Calculated properties

We ran DFT (PBEsol) on ZnCd2HgS4 (P-42m) and found that its ΔEf is -0.57 eV atom⁻¹.

We ran r2SCAN+rVV10 with HSE06 band edges on a H interstitial in Te2SeO7 (Pmn21) (remark: further charges may be stable) and found that its (+/-) CTL above the VBM is 1.95 eV and its (+/-) CTL below the CBM is 2.60 eV.

When TaV2Rh3Ni6 (C2/m) (+4.5% (100) biaxial strain) is calculated with MACE-MPA-0 (machine-learned potential), the volume per atom is 13.4 Å3/atom.

When δ-Ni2Si(001) deposited on cubic ZrO2(110), lattice match 2 is calculated with r2SCAN+rVV10, the shortest nearest-neighbor distance across the interface is 1.74 Å and the interface dipole potential step ΔV is 2.21 eV.

We ran r2SCAN with HSE06 band edges on F incorporated on the O sublattice in Ca2Hf7O16 (R-3) (18f site at (0.01, 0.29, 0.96), most favorable growth conditions for the defect) (remark: further charges may be stable) and found that its charge-state +1 formation energy (EF at the VB maximum) is -3.91 eV.

When 413 MAX phase AlTi4N3(0001) deposited on cubic AlP(111)A is calculated with r2SCAN+rVV10, the shortest nearest-neighbor distance across the interface is 2.48 Å and the interface dipole potential step ΔV is 1.12 eV.

We ran r2SCAN+U on Ag2Ni2F7 (Fd-3m) and found that its net spin moment is 0.27 Bohr magnetons per atom.

When Ba2Sr6RhIr (Fm-3m) is calculated with DFT (r2SCAN), the ΔEf is -0.12 eV atom⁻¹.